Simulation summary

InPS<sub>3</sub> (Immm); r2SCAN meta-GGA; strong-absorption edge at α = 10 × 10⁴ cm⁻¹ 2.893 eV; spectral reflectance at 589 nm 25.64 %; n at 589 nm 3.048; imaginary refractive index (589 nm) 0.091; n at 193 nm 1.753; imaginary refractive index (193 nm) 1.649
Ga<sub>4</sub>PAsSb<sub>2</sub> (Amm2), 0.5 GPa; sX-LDA; strong-absorption edge at α = 10 × 10⁴ cm⁻¹ 1.797 eV; spectral reflectance at 589 nm 38.62 %; n at 589 nm 4.116; imaginary refractive index (589 nm) 0.806; n at 193 nm 1.140; imaginary refractive index (193 nm) 2.551
AlInAu<sub>2</sub>SSe<sub>3</sub> (P1); HSE06 hybrid DFT; strong-absorption edge at α = 10 × 10⁴ cm⁻¹ 3.436 eV; spectral reflectance at 589 nm 20.31 %; n at 589 nm 2.641; imaginary refractive index (589 nm) 0.000; n at 193 nm 2.095; imaginary refractive index (193 nm) 1.868
LiBSe<sub>2</sub> (I-42d), uniaxial strain ∥ [001]: -1%; MS0; strong-absorption edge at α = 10 × 10⁴ cm⁻¹ 4.472 eV; spectral reflectance at 589 nm 18.37 %; n at 589 nm 2.501; imaginary refractive index (589 nm) 0.000; n at 193 nm 2.990; imaginary refractive index (193 nm) 2.121
Bi<sub>2</sub>Ca<sub>2</sub>Sr<sub>2</sub>Se (I4/mmm); r2SCAN+rVV10; strong-absorption edge at α = 10 × 10⁴ cm⁻¹ 1.623 eV; spectral reflectance at 589 nm 37.01 %; n at 589 nm 3.780; imaginary refractive index (589 nm) 1.074; n at 193 nm 0.941; imaginary refractive index (193 nm) 1.497
CdZnMg<sub>2</sub>O<sub>4</sub> (C2/m), constrained to the Mg<sub>2</sub>ZnGeO<sub>4</sub> lattice; DFT (PBEsol); strong-absorption edge at α = 10 × 10⁴ cm⁻¹ 3.211 eV; spectral reflectance at 589 nm 14.93 %; n at 589 nm 2.259; imaginary refractive index (589 nm) 0.003; n at 193 nm 2.049; imaginary refractive index (193 nm) 0.700
Ga<sub>5</sub>H<sub>9</sub> (I4mm), 1 GPa; evGW0@r2SCAN; strong-absorption edge at α = 10 × 10⁴ cm⁻¹ 4.871 eV; spectral reflectance at 589 nm 12.05 %; n at 589 nm 2.063; imaginary refractive index (589 nm) 0.000; n at 193 nm 2.854; imaginary refractive index (193 nm) 1.693
SbAlO<sub>3</sub> (Cm), constrained to the SbGaO<sub>3</sub> lattice; HSE06 hybrid DFT; strong-absorption edge at α = 10 × 10⁴ cm⁻¹ 4.834 eV; spectral reflectance at 589 nm 11.00 %; n at 589 nm 1.992; imaginary refractive index (589 nm) 0.000; n at 193 nm 2.303; imaginary refractive index (193 nm) 0.447
Ba2OTe (P4/nmm), -3% biaxial strain in the (001) plane, other dimensions held; SCAN0; strong-absorption edge at α = 10 × 10⁴ cm⁻¹ 4.406 eV; spectral reflectance at 589 nm 13.97 %; n at 589 nm 2.194; imaginary refractive index (589 nm) 0.000; n at 193 nm 2.604; imaginary refractive index (193 nm) 1.196
AgVO3 (R-3); HSE06 hybrid DFT; strong-absorption edge at α = 10 × 10⁴ cm⁻¹ 3.358 eV; spectral reflectance at 589 nm 18.39 %; n at 589 nm 2.502; imaginary refractive index (589 nm) 0.000; n at 193 nm 2.096; imaginary refractive index (193 nm) 1.312
HgCd<sub>3</sub>S<sub>4</sub> (R3m); HSE06 hybrid DFT; strong-absorption edge at α = 10 × 10⁴ cm⁻¹ 3.033 eV; spectral reflectance at 589 nm 19.29 %; n at 589 nm 2.514; imaginary refractive index (589 nm) 0.333; n at 193 nm 2.806; imaginary refractive index (193 nm) 1.101
Al<sub>2</sub>Ga<sub>4</sub>N<sub>5</sub>P (Cm); HSE06 hybrid DFT; strong-absorption edge at α = 10 × 10⁴ cm⁻¹ 4.157 eV; spectral reflectance at 589 nm 17.79 %; n at 589 nm 2.459; imaginary refractive index (589 nm) 0.005; n at 193 nm 2.995; imaginary refractive index (193 nm) 1.191
Ge<sub>5</sub>S<sub>2</sub>SeTe<sub>2</sub> (I4mm); GW (G0W0 from r2SCAN) (remark: doubtful); strong-absorption edge at α = 10 × 10⁴ cm⁻¹ 0.912 eV
AlBiO<sub>3</sub> (R3m); DFT (PBEsol); strong-absorption edge at α = 10 × 10⁴ cm⁻¹ 3.357 eV; spectral reflectance at 589 nm 21.07 %; n at 589 nm 2.697; imaginary refractive index (589 nm) 0.000; n at 193 nm 2.242; imaginary refractive index (193 nm) 1.984
HgCN<sub>2</sub> (P2<sub>1</sub>/c); HSE06 hybrid DFT; strong-absorption edge at α = 10 × 10⁴ cm⁻¹ 4.094 eV; spectral reflectance at 589 nm 13.86 %; n at 589 nm 2.186; imaginary refractive index (589 nm) 0.000; n at 193 nm 2.135; imaginary refractive index (193 nm) 0.673